DFT results

With PBE, we obtain for zinc-blende cadmium sulphide (F-43m, No. 216) a volume of the conventional unit cell (Z = 4) of 208.8 Å³ and a volume per atom of 26.10 Å³.
Calculations on Tl2C15F2 (P1, No. 1) with r²SCAN+rVV10 yield a cell volume V (38 atoms) of 457.5 Å³.